Within DFT (LDA), AgCu5 (space group P-62m) is found to have a unit cell volume (Z = 1) of 71.03 Å³ and a volume per atom of 11.84 Å³.